{"compound": "YBe2", "space_group": "Fd-3m, cubic", "method": "r2SCAN, harmonic, at constant volume", "harmonic heat capacity CV at 298 K (r2SCAN) [J/(mol K)]": 63.6}
{"compound": "ordered CoSi1.5Ge0.5", "space_group": "Pn-3m, cubic", "method": "PBEsol", "average linear CTE at room temperature [ppm/°C]": 9.436, "mean Gruneisen parameter ⟨γ⟩ (300 K)": 1.838, "Cp at room temperature [J/(mol K)]": 67.05, "S(298.15 K) [J/(mol K)]": 69.42}
{"compound": "Cs3Ag2Cl2F5", "space_group": "I4/mmm, tetragonal", "method": "r2SCAN", "E_above_hull [meV per atom]": 40, "E_coh [eV atom⁻¹]": 3.21, "density of states at the Fermi level [per eV per atom]": 0.15, "band-structure Sommerfeld coefficient γ_band [mJ/(mol K²)]": 4.2, "crystal density [g cm⁻³]": 4.84}
{"compound": "copper indium disulfide (CuInS2)", "space_group": "R3m, rhombohedral", "method": "PET-OMAD-S (machine-learned potential)", "lowest Γ-point phonon frequency excluding acoustic modes (imaginary reported as negative) [cm⁻¹]": 38.17, "average linear CTE at room temperature [ppm/°C]": 8.368, "basal-plane linear expansion coefficient α⊥ at room temperature [ppm/°C]": 6.079, "CTE ∥ c at room temperature [ppm/°C]": 12.95, "mean Gruneisen parameter ⟨γ⟩ (300 K)": 0.906, "Cp at room temperature [J/(mol K)]": 92.64}
{"compound": "Ac2TlIn", "space_group": "Fm-3m, cubic", "method": "r2SCAN", "E_above_hull [meV per atom]": 44, "E_coh [eV atom⁻¹]": 3.40, "density of states at the Fermi level [per eV per atom]": 0.66, "band-structure Sommerfeld coefficient γ_band [mJ/(mol K²)]": 6.24, "crystal density [g cm⁻³]": 9.18, "formation energy per atom including spin-orbit coupling [eV atom⁻¹]": -0.543}
{"compound": "Ta2Pd", "space_group": "P4/nmm, tetragonal", "system": "(001) surface plane, 9.3 Å slab", "method": "PBEsol+DMFT", "Sommerfeld constant [mJ/(mol K²)]": 6.972}
{"compound": "Rh3Pt3Sn2", "space_group": "Pmmm, orthorhombic", "method": "r2SCAN", "E_above_hull [meV per atom]": 3, "E_coh [eV atom⁻¹]": 5.34, "density of states at the Fermi level [per eV per atom]": 0.66, "band-structure Sommerfeld coefficient γ_band [mJ/(mol K²)]": 12.48, "crystal density [g cm⁻³]": 15, "formation energy per atom including spin-orbit coupling [eV atom⁻¹]": -0.344}
{"compound": "ordered Hf0.75Zr0.25C", "space_group": "Pmmm, orthorhombic", "method": "r2SCAN", "lowest Γ-point phonon frequency excluding acoustic modes (imaginary reported as negative) [cm⁻¹]": 126.1, "average linear CTE at room temperature [ppm/°C]": 5.532, "mean Gruneisen parameter ⟨γ⟩ (300 K)": 1.648, "Cp at room temperature [J/(mol K)]": 38.04, "S(298.15 K) [J/(mol K)]": 38.08}
{"compound": "RhInSn", "space_group": "F-43m", "method": "r2SCAN", "E_above_hull [meV per atom]": 50, "E_coh [eV atom⁻¹]": 4.11, "density of states at the Fermi level [per eV per atom]": 0.47, "band-structure Sommerfeld coefficient γ_band [mJ/(mol K²)]": 3.36, "crystal density [g cm⁻³]": 8.87, "formation energy per atom including spin-orbit coupling [eV atom⁻¹]": -0.412}
{"compound": "HfNiPdSn", "space_group": "F-43m, cubic", "method": "r2SCAN", "E_above_hull [meV per atom]": 124, "E_coh [eV atom⁻¹]": 5.15, "density of states at the Fermi level [per eV per atom]": 0.43, "band-structure Sommerfeld coefficient γ_band [mJ/(mol K²)]": 4.00, "crystal density [g cm⁻³]": 11.66, "formation energy per atom including spin-orbit coupling [eV atom⁻¹]": -0.548}
{"compound": "Sc4Ir3Ag", "space_group": "R-3m, rhombohedral", "method": "r2SCAN", "E_above_hull [meV per atom]": 18, "E_coh [eV atom⁻¹]": 5.96, "density of states at the Fermi level [per eV per atom]": 0.53, "band-structure Sommerfeld coefficient γ_band [mJ/(mol K²)]": 10.00, "crystal density [g cm⁻³]": 10.4, "formation energy per atom including spin-orbit coupling [eV atom⁻¹]": -0.900}
{"compound": "CrRh2Te4", "space_group": "C2/m, monoclinic", "method": "r2SCAN", "E_above_hull [meV per atom]": 12, "E_coh [eV atom⁻¹]": 3.78, "density of states at the Fermi level [per eV per atom]": 0.33, "band-structure Sommerfeld coefficient γ_band [mJ/(mol K²)]": 5.46, "crystal density [g cm⁻³]": 7.80, "formation energy per atom including spin-orbit coupling [eV atom⁻¹]": -0.419}